Task: estimate the r2SCAN+U result for Ni5(SeO3)4Br2 (space group P-1).
Answer: bulk/shear modulus ratio 1.91, speed of longitudinal sound waves 4.57 km s⁻¹, transverse elastic wave velocity v$_{t}$ 2.54 km s⁻¹, Debye-averaged speed of sound 2.83 km s⁻¹, T$_{Debye}$ 344 K and minimal lattice thermal conductivity (k$_{min}$) 0.89 W/mK

Q: What does r2SCAN with spin–orbit coupling give for n-type conduction in triclinic I$_{2}$PdTe (space group #2) (remark: The undoped crystal's own electrons and holes change the coefficient by 10 μV/K or more up to 10¹⁸ per cm³ at 300 K, up to 10¹⁹ at 600 K and up to 10²⁰ at 900 K, and the second set's often at heavier doping and lower temperature too. Those values hang on the gap, and on giving electrons and holes the same relaxation time. r2SCAN usually makes a gap too narrow. HSE06 gives these bands a gap of 0.49 eV)?
A: The thermoelectric power at 900 K and a carrier density of 1e+18 cm⁻³ is -76 uV/K, the thermoelectric power at 900 K and a carrier density of 1e+19 cm⁻³ is -100 uV/K, the thermoelectric power at 900 K and a carrier density of 1e+20 cm⁻³ is -196 uV/K and the thermoelectric power at 900 K and a carrier density of 1e+21 cm⁻³ is -110 uV/K.

Task: estimate the r²SCAN result for SrAu4 (space group C2/m).
Answer: Sr 4d partial density of states at the Fermi level per eV per Sr atom 0.38 and Au 5d partial density of states at the Fermi level per eV per Au atom 0.072

Q: What does r2SCAN with HSE06 band edges give for a Mg-for-Ga substitution in chalcopyrite copper gallium sulfide (space group #122)?
A: The charge-state transition level (0/−) referenced to the VBM is 0.09 eV and the charge-state transition level (0/−) under the CBM is 2.05 eV.

Task: estimate the r2SCAN+rVV10 result for monoclinic GeKLaS$_{4}$ (space group #4).
Answer: number of 3p electrons per potassium atom in filled states 6.0, occupied K 3p band center relative to the valence band maximum -12.82 eV, number of 5d electrons per lanthanum atom in filled states 1.7, number of 4f electrons per lanthanum atom in filled states 0.2, occupied La 4f band center relative to the valence band maximum -1.22 eV and number of 4s electrons per germanium atom in filled states 1.1

Task: estimate the r²SCAN result for orthorhombic LaPd$_{10}$Sr (space group #47).
Answer: La NQCC (absolute value) 49.4 MHz and La NQR frequency ν$_{NQR}$ (highest line) 10.6 MHz

Q: What does r2SCAN+rVV10 give for hexagonal MgRh$_{2}$ (space group #194)?
A: The plasma frequency along the a axis is 5.41 eV, the Drude plasma frequency for E ∥ b is 5.41 eV, the ω$_{p}$,c is 3.39 eV and the plasma frequency maximized over polarization directions is 5.41 eV.

Q: What does r2SCAN with spin–orbit coupling give for cubic CoRuSnZr (space group #216)?
A: The magnetocrystalline anisotropy coefficient is -0.35 MJ/m³ and the magnetic anisotropy ΔE is -0.14 meV per magnetic atom.

Task: estimate the MACE-MPA-0 (machine-learned potential) result for hexagonal Se$_{2}$SnTa (space group #187) (uniaxial strain ε = -1.5% along [1$\bar{1}$00]).
Answer: lowest ω$_{opt}$(Γ) (< 0 if imaginary) 26.02 cm^-1

Q: What does r²SCAN give for monoclinic Pd$_{3}$RhSb$_{2}$ (space group #12)?
A: The R(450 nm) is 59 %, the R(550 nm) is 62 %, the R(633 nm) is 62 % and the R(650 nm) is 62 %.

Task: estimate the r²SCAN result for hexagonal P$_{2}$Sc$_{3}$Se (space group #194).
Answer: ε$_{2}$^inter(0.5 eV) 0.07, ε$_{2}$^inter(0.75 eV) 6.7, ε$_{2}$^inter(1 eV) 24, ε$_{2}$^inter(1.25 eV) 12, ε$_{2}$^inter(1.5 eV) 8.0 and ε$_{2}$^inter(2 eV) 7.1

Task: estimate the r2SCAN+rVV10 result for trigonal Cr$_{2}$MoN$_{4}$V (space group #156).
Answer: ΔE$_{f}$ -0.75 eV atom⁻¹